Calculated properties

* As3 Se2 (R3̄m, No. 166): DFT (r2SCAN) root-mean-square Fermi velocity 6.85 10⁵ m/s, plasma frequency along a 5.24 eV, plasma frequency along b 5.24 eV, plasma frequency along c 4.41 eV
* Cr1 Mn1 Sc1 (Amm2, No. 38): DFT (r2SCAN) root-mean-square Fermi velocity 0.99 10⁵ m/s, plasma frequency along a 1.01 eV, plasma frequency along b 1.01 eV, plasma frequency along c 1.11 eV